DFT results

Formula & Symmetry & Case & Functional & Remark & Computed band gap E$_{g}$ [eV] & measured \\
\hline
Bi$_{2}$SF$_{4}$ & Cmcm & - & HSE06 hybrid DFT & - & 2.97 & - \\
ZrOSe & P4/nmm & - & HSE06 hybrid DFT & - & 1.32 & - \\
BiAs2SbSe2Te4 & Pm & - & HSE06 hybrid DFT & - & 0.56 & - \\
3R-cuprous aluminate & - & under uniaxial strain of +0.8% in the [11$\bar{2}$0] direction & DFT (PBEsol) & - & 1.94 & - \\
MgZnS$_{2}$ & I$\bar{4}$2d & at 3 GPa & DD-r²SCANH & - & 5.00 & - \\
Mg$_{3}$Au$_{2}$Zn$_{4}$ & C2/m & - & r2SCAN meta-GGA & - & 0.00 & - \\
Ba2MgCd4Al3 & P-4m2 & - & HSE06 hybrid DFT & - & 0.00 & - \\
ScSiSe$_{3}$ & R$\bar{3}$ & - & HSE06+D3 & - & 2.09 & - \\
L12 TiPd$_{3}$ & Pm$\bar{3}$m & under biaxial strain of -1.2% in the (111) plane & DFT-LDA & - & 0.00 & - \\
MoTlOI$_{4}$ & C2 & isolated sheet, 1-layer & HSE06 hybrid DFT & not the ground state & 1.39 & - \\
PrAgSn & P6$_{3}$mc & - & HSE06 hybrid DFT & 4f levels left out & 0.00 & - \\
Na2Mg(CO3)2 & R-3 & - & HSE06 hybrid DFT & - & 6.61 & - \\
cadmium selenide & I4/m & - & HSE06 hybrid DFT & - & 1.69 & CdSe (phase not stated): band gap = 1.73 eV (bulk (large) crystals) \\
C$_{28}$H$_{20}$Fe$_{2}$N$_{4}$O$_{20}$Sr & P$\bar{1}$ & - & r²SCAN+rVV10 & - & 1.77 & - \\
ZrTaSn2S8 & P2/m & -1.2% biaxial strain in the (100) plane & HSE06+D3(BJ) & - & 0.00 & - \\
Ca2TaWO6 & R3 & - & HSE06 hybrid DFT & - & 1.91 & - \\